First-principles data

compound & symmetry & case & method & VBM-referenced binding energy (BE) [eV] \\
\hline
pre-perovskite PbTiO$_3$ & I4/m & Ti 2p3/2 core level & HSE06 hybrid DFT & 455.41 \\